Q: What does PBEsol+D3 give for F2 H3 K5 (space group C2/m)?
A: The cell volume V (20 atoms) is 399.9 Å³ and the volume per atom is 20.00 Å³.

Task: estimate the r2SCAN meta-GGA result for Ni12 Si3 Ta1 (space group P4/mmm).
Answer: cell volume V (16 atoms) 173.0 Å³

Task: estimate the revPBE+D3 result for Ba2GaSe4 (space group P21/c).
Answer: cell volume V 1664 Å³ and number of atoms in the cell 56

Task: estimate the r2SCAN+rVV10 result for Ba2 I2 O3 (space group P-3m1).
Answer: cell volume V 423.1 Å³ and number of atoms in the cell 14